Computed values

r2SCAN+rVV10 predicts that the (001) orthorhombic CaSr2Sb2 surface (Ibam) has a surface energy per unit area of 0.65 J/m².
r2SCAN meta-GGA gives orthorhombic AuAgCa4N2 (Amm2) a C11 of 123 GPa, a C12 of 30.3 GPa, a C13 of 41.6 GPa, a C22 of 117 GPa, a C23 of 30.9 GPa and a C33 of 99.8 GPa.